DFT results

Cd2SiF8 (space group C2/m)
functional: r2SCAN shifted to the HSE06 gap
refractive index at long wavelengths: 1.49
electronic permittivity: 2.21
refractive index at 589 nm: 1.49
birefringence at long wavelengths: 0.027
birefringence at 589 nm: 0.029
Abbe number: 87

F₂H₄N₂Sn (space group C2/m)
functional: r2SCAN+rVV10 shifted to the HSE06 gap
refractive index at long wavelengths: 1.65
electronic permittivity: 2.72
refractive index at 589 nm: 1.67
birefringence at long wavelengths: 0.105
birefringence at 589 nm: 0.117
Abbe number: 55